Calculated properties

[DFT-r2SCAN] Ni2AuSn (space group Pmmn): interband ε2 (0.5 eV) = 20, interband ε2 (0.75 eV) = 9.1, interband ε2 (1 eV) = 13, interband ε2 (1.25 eV) = 13, interband ε2 (1.5 eV) = 11, interband ε2 (2 eV) = 11
[r2SCAN with spin–orbit coupling] H1 La1 S2 (space group P2_1/m, No. 11): valence spin splitting = 0.00 meV, valence spin splitting coefficient α = 0.00 eV Å, conduction spin splitting = 0.00 meV, conduction spin splitting coefficient α = 0.00 eV Å
[DFT-r2SCAN] Y6NS5 (space group C2/m): unscreened plasma energy of free electrons = 4.25 eV, least unscreened plasma energy over polarisations = 3.64 eV, lowest plasmon = 2.71 eV, width of clear window above plasmon = 0.00 eV, plasmonic quality −ε1/ε2 at 633 nm = 1.8, sunlight absorbed by an opaque piece = 35 %
[r2SCAN+rVV10] Be1 O2 Zn1 (space group I-42d, No. 122): volume = 9 Å³ per atom
[r2SCAN+U] LiAc3Cr2O9 (space group C2): magnetic moment = 0.0 μB per atom
[DFT-HSE06] Ag5 As1 F2 O4 (space group Amm2, No. 38): calculated band gap = 1.2 eV
[r2SCAN+rVV10] Pu2 Rb3 Se6 U1 (space group C2/m, No. 12): effective density of valence states at 300 K = 5.4e+20 per cm³, distance to the next valence band of its spin = 0.00 eV, distance to the valence top of the other spin = 1.98 eV
[WC] (110) Ge1 Ir1 Mg1 Ru1 surface (space group F-43m, No. 216), t_film = 6.4 Å (remark: doubtful: it includes the strain energy of another functional's geometry): surface energy = 1.8 J/m²